Computed values

When monoclinic Se3SiSn [P21/c, no. 14] is calculated with r2SCAN + spin-orbit coupling, the SOC-corrected r2SCAN band gap is 1.84 eV.
We ran r2SCAN+rVV10 on the (116) surface of HgGeSb2 [I-42d] and found that its E_surf is 0.52 J m-2.